crystal; space group; functional; result
orthorhombic MoNi₄Ru; Cmcm; r2SCAN; "E_hull 42 meV atom⁻¹; E_coh 5.09 eV atom⁻¹; density of states at the Fermi level 0.70 per eV per atom; bare Sommerfeld coefficient 9.84 mJ/(mol K²); ρ 10.22 g/cm³"
monoclinic Tl₂PbNi₂O₆; C2/m; r2SCAN+U; "E_hull 210 meV atom⁻¹; density of states at the Fermi level 0.27 per eV per atom; bare Sommerfeld coefficient 6.9 mJ/(mol K²); ρ 9.15 g/cm³; formation energy with SOC -0.829 eV atom⁻¹"
monoclinic CrIrTe₄; C2/m; r2SCAN+rVV10; "E_hull 66 meV atom⁻¹; E_coh 3.86 eV atom⁻¹; density of states at the Fermi level 0.52 per eV per atom; bare Sommerfeld coefficient 7.38 mJ/(mol K²); ρ 8.29 g/cm³; formation energy with SOC -0.303 eV atom⁻¹"
LaCu3Si; Cmcm; r2SCAN; "E_hull 55 meV atom⁻¹; E_coh 4.41 eV atom⁻¹; density of states at the Fermi level 0.45 per eV per atom; bare Sommerfeld coefficient 5.25 mJ/(mol K²); ρ 6.91 g/cm³"
Na3Cr2US6; C2/m; r2SCAN; "E_hull 26 meV atom⁻¹; E_coh 4.20 eV atom⁻¹; density of states at the Fermi level 0.08 per eV per atom; bare Sommerfeld coefficient 2.3 mJ/(mol K²); ρ 4.21 g/cm³; formation energy with SOC -1.412 eV atom⁻¹"
hexagonal NbMnGe; P6̄2m; r2SCAN; "E_hull 0.0 meV atom⁻¹; E_coh 4.95 eV atom⁻¹; density of states at the Fermi level 0.57 per eV per atom; bare Sommerfeld coefficient 3.99 mJ/(mol K²); ρ 7.93 g/cm³"
BaPdPtBi2; P21/m; r2SCAN+rVV10; "E_hull 0.0 meV atom⁻¹; E_coh 4.29 eV atom⁻¹; density of states at the Fermi level 0.51 per eV per atom; bare Sommerfeld coefficient 6.00 mJ/(mol K²); ρ 10.94 g/cm³; formation energy with SOC -0.651 eV atom⁻¹"
orthorhombic Ir₄AlB₃; Pmmm; r2SCAN; "E_hull 68 meV atom⁻¹; E_coh 6.72 eV atom⁻¹; density of states at the Fermi level 0.20 per eV per atom; bare Sommerfeld coefficient 3.76 mJ/(mol K²); ρ 15.02 g/cm³; formation energy with SOC -0.363 eV atom⁻¹"
Zr2CuGa2; P4/mbm; r2SCAN; "E_hull 70 meV atom⁻¹; E_coh 4.72 eV atom⁻¹; density of states at the Fermi level 0.39 per eV per atom; bare Sommerfeld coefficient 4.65 mJ/(mol K²); ρ 7.28 g/cm³"
Pt5GaSi; P4/mmm; r2SCAN; "E_hull 30 meV atom⁻¹; E_coh 5.71 eV atom⁻¹; density of states at the Fermi level 0.45 per eV per atom; bare Sommerfeld coefficient 7.49 mJ/(mol K²); ρ 16.76 g/cm³; formation energy with SOC -0.545 eV atom⁻¹"
hexagonal ScRhSn; P6̄2m; r2SCAN; "E_hull 0.0 meV atom⁻¹; E_coh 5.15 eV atom⁻¹; density of states at the Fermi level 0.52 per eV per atom; bare Sommerfeld coefficient 3.72 mJ/(mol K²); ρ 7.91 g/cm³; formation energy with SOC -0.902 eV atom⁻¹"
monoclinic Sc₃SiTe₂; C2/m; r2SCAN; "E_hull 3 meV atom⁻¹; E_coh 4.75 eV atom⁻¹; density of states at the Fermi level 0.43 per eV per atom; bare Sommerfeld coefficient 6.12 mJ/(mol K²); ρ 4.84 g/cm³; formation energy with SOC -1.191 eV atom⁻¹"